DFT results

| Crystal | Symmetry | Theory | Remark | Result |
|---|---|---|---|---|
| Zr3NbSi4 | Pm | GGA-PBEsol | - | unit cell volume 133.6 Å³; number of atoms in the cell 8 |
| CaAl2HfO6 | R32 | r²SCAN | - | unit cell volume (hexagonal axes) 292.7 Å³; number of atoms in the cell 30 |
| ZnO | R3m | PBEsol+D3 | - | unit cell volume (hexagonal axes) 208.5 Å³; number of formula units Z 9; volume per atom 11.58 Å³ |
| Sc2TeSe2 | Immm | r2SCAN+rVV10 | - | unit-cell volume 265.5 Å³; number of atoms in the cell 10 |
| trigonal Te | P3121 | PET-MAD-S 1.6 (machine-learned potential) | doubtful: it relaxed to a cell whose proportions differ from the given one's by over 8% | unit cell volume (3 atoms) 109.6 Å³ |
| BaMg2Pt | R3m | MACE-MPA-0 (machine-learned potential) | - | unit-cell volume (hexagonal axes, 12 atoms) 344.2 Å³ |
| CsLaS2 | R-3m | r2SCAN+rVV10 | - | conventional cell volume (hexagonal axes, Z = 3) 387.8 Å³; volume per atom 32.32 Å³ |
| InGaSb2 | P3m1 | GGA-PBEsol | - | cell volume V 126.3 Å³; number of formula units Z 1 |